{"compound": "orthorhombic Zn3PbSe2Te2", "space_group": "Amm2", "system": "in the unit cell of PbCd3Se2Te2", "method": "r2SCAN", "softest optical mode frequency at q = 0 (negative if unstable) [cm⁻¹]": -55.44, "relative permittivity ε_r (electronic contribution, averaged over directions)": 8.562, "directionally averaged long-wavelength refractive index": 2.926}
{"compound": "monoclinic MoCuO3F2", "space_group": "P2_1/m", "method": "r2SCAN and HSE06", "total (electronic + ionic) dielectric constant": 26}
{"compound": "monoclinic NpBaRb2S4", "space_group": "P2/m", "method": "r2SCAN+rVV10", "DOS effective mass m_d* of the conduction band [m0]": 8.0, "electron effective density of states (Nc) at 300 K [cm^-3]": 5.7e+20, "CB1–CB2 separation within the CBM spin channel [eV]": 0.00, "separation between E_c↑ and E_c↓ [eV]": 0.92, "m_h* [m0]": 2.0, "hole DOS effective mass [m0]": 1.3}
{"compound": "AlMnCu2 Heusler alloy", "method": "r2SCAN", "magnetization M [Bohr magnetons per atom]": 0.9, "measured": "saturation moment per atom 1.02 μB (printed as average moment per Mn atom)"}